Pr(NO3)3·6H2O (P-1) by hybrid DFT (HSE06) (remark: 4f levels left out) -> calculated E_gap 5.4 eV